DFT results

Within MACE-MPA-0 (machine-learned potential), SrCa4Mg (space group P4/mmm) is found to have a C44 of 16.34 GPa, a Hill-averaged Poisson ratio of 0.268, a longitudinal wave speed c_L in a polycrystal of 4.165 km/s, a v_t (polycrystal) of 2.344 km/s and a θ_D from elastic constants of 225.9 K.
SrNiSO6 (space group P312) was studied in MACE-MPA-0 (machine-learned potential), where its C44 equals 29.27 GPa, its Hill-averaged Poisson ratio equals 0.301, its longitudinal wave speed c_L in a polycrystal equals 6.255 km/s, its v_t (polycrystal) equals 3.336 km/s and its θ_D from elastic constants equals 483.8 K.
Within PBEsol, In5PAs4 (space group R3m) is found to have a C44 of 24.03 GPa, a Hill-averaged Poisson ratio of 0.295, a hardness (Vickers, empirical estimate) of 4.128 GPa, a longitudinal wave speed c_L in a polycrystal of 4.157 km/s, a v_t (polycrystal) of 2.242 km/s and a θ_D from elastic constants of 246.5 K.
CuCoP (space group F4̄3m, #216) was studied in PBEsol, where its C44 equals 70.82 GPa, its Hill-averaged Poisson ratio equals 0.354, its longitudinal wave speed c_L in a polycrystal equals 6.173 km/s, its v_t (polycrystal) equals 2.936 km/s and its θ_D from elastic constants equals 429.4 K.